Calculated properties

Within r²SCAN+rVV10, MgIn₃Bi₂ (space group I4₁/amd) is found to have an ωp of 4.47 eV, a root-mean-square Fermi velocity of 7.29 ×10⁵ m/s, a ρ0 × λ of 19.3 ×10⁻¹⁶ Ω m², a lowest plasma frequency ωp of 3.75 eV, an ωp,max of 4.79 eV and a resistivity–mean free path product along the best axis of 16.7 ×10⁻¹⁶ Ω m². Within r²SCAN, BaTl₃ (space group Cmcm) is found to have a spectral reflectance R(λ) at 450 nm of 61 %, a spectral reflectance R(λ) at 550 nm of 64 %, a spectral reflectance R(λ) at 633 nm of 68 % and a spectral reflectance R(λ) at 650 nm of 68 %. monoclinic indium orthovanadate (space group C2/m) was studied in DD-RSH-CAM with spin-orbit coupling, where its computed electronic band gap equals 6.28 eV. Hf2ON2 (space group P21/c) was studied in r²SCAN, where its electron effective mass along a direction 20° from [101] equals 0.46 m₀, its electron effective mass along [010] equals 0.55 m₀ and its electron effective mass along a direction 18° from [101̄] equals 2.1 m₀. Within r²SCAN, Ca2MgGa6 (space group P-3m1) is found to have an ωp of 4.81 eV, a root-mean-square Fermi velocity of 7.19 ×10⁵ m/s, a ρ0 × λ of 16.2 ×10⁻¹⁶ Ω m², a lowest plasma frequency ωp of 3.66 eV, an ωp,max of 5.29 eV and a resistivity–mean free path product along the best axis of 13.9 ×10⁻¹⁶ Ω m². Ru in an interstitial position (Ruᵢ) in 2H-tungsten(IV) selenide was studied in r²SCAN+rVV10 with HSE06 band edges, where its trap level Et − Ev (-/2-) equals 1.21 eV and its trap depth Ec − Et (-/2-) equals 0.30 eV. Within r²SCAN, La₂Ir₃ZnSb₄ (space group P4̄m2) is found to have a computed electronic band gap of 0.00 eV. C₁₀H₉N₃O₄ (space group P1̄) was studied in r²SCAN+rVV10, where its mean C Bader volume equals 9.3 Å³, its mean H Bader volume equals 4.7 Å³, its mean O Bader volume equals 16.1 Å³ and its mean N Bader volume equals 11.5 Å³. ZnCN₂ (zinc carbodiimide) (space group R3̄m) (uniaxially strained by +1% along [11̄00]) was studied in rev-vdW-DF2, where its computed lowest direct band-gap energy E_dir equals 3.170 eV. Within r²SCAN+rVV10 and r²SCAN, MgGa₂SnAs₄ (space group I4̄2m) is found to have a max. thickness-shear k² of 0.1 %, a maximum e31,f of a clamped film of 0.11 C/m2 and a (e31,f²/ε)_max of 0.1 GPa. P4/mmm TiAl(001) on Fm-3m CdF2(111) was studied in r²SCAN+rVV10, where its minimum atom–atom distance between film and substrate equals 1.99 Å and its interfacial dipole equals -0.136 eV. Within r²SCAN, NbP₄O₁₂ (space group C2/c) is found to have a bulk modulus K of 32 GPa. the MoO₃ bilayer was studied in r²SCAN+rVV10 (remark: this method failed a lab check: normal stiffness), where its interfacial normal stiffness equals 64.9 GPa/nm. wurtzite cadmium(II) selenide (space group P6₃mc) was studied in GGA-PBEsol, where its computed electronic band gap equals 0.54 eV. Measurements on CdSe (P63mc) find a band gap of 1.74 eV (hexagonal). Within r²SCAN, Y₂InO (space group R3̄m) is found to have a resistivity ρ at 300 K of 35.3 μΩ·cm. α-Ta₃Ge was studied in r²SCAN, where its V/N equals 17.3 Å³ per atom.